formula & symmetry & case & functional & γ$_{el}$ [mJ/(mol K²)] \\
\hline
Zr$_{3}$FeN & No. 63 & - & PBEsol+DMFT & 9.790 \\
Ba$_{2}$RuZnO$_{6}$ & No. 139 & at the lattice parameters of Sr$_{2}$RuZnO$_{6}$ & PBEsol+DMFT & 42.71 \\
TiS & No. 187 & - & PBEsol+DMFT & 0.868 \\
V$_{3}$Te$_{2}$ & No. 139 & 2D form, 1 monolayer & PBEsol+DMFT & 11.155 \\
Ca$_{2}$RhZn$_{3}$ & No. 194 & (10$\bar{1}$0) facet, 4.6 Å thick film & PBEsol+DMFT & 8.052 \\
MoVS$_{2}$Se$_{2}$ & No. 156 & - & PBEsol+DMFT & 13.914 \\
La$_{2}$Rh$_{4}$NiPdB$_{2}$ & No. 139 & - & PBEsol+DMFT & 2.40 \\
CaNiCN & No. 129 & - & PBEsol+DMFT & 2.616 \\
CaIrCoSi2 & I-4m2 & - & PBEsol+DMFT & 4.225 \\
Zr2FeIr2CoAl2 & P-4m2 & +1.5% uniaxial strain along [001], other dimensions held & PBEsol+DMFT & 21.696 \\
Fe$_{2}$IrAl$_{3}$ & No. 123 & (110) facet, 8.2 Å thick film & PBEsol+DMFT & 79.32 \\
TaV$_{3}$Te$_{8}$ & No. 166 & - & PBEsol+DMFT & 77.14 \\